{"compound": "O3-lithium chromium oxide", "system": "↑↓↑↓ spin stacking of (11-20) planes", "method": "PBE0", "calculated E_gap [eV]": 5.45}
{"compound": "V4Ba3O13", "space_group": "C2/c", "system": "substitutional H on the O site (H(O)) (site 1 of 7), 1 of 26 replaced", "method": "HSE06", "calculated widest band gap in the vicinity of the Fermi level [eV]": 2.475, "calculated energy gap between occupied and unoccupied states [eV]": 2.018, "net spin magnetization integrated over the cell [Bohr magnetons]": 1, "largest on-site spin moment [Bohr magnetons]": 0.387}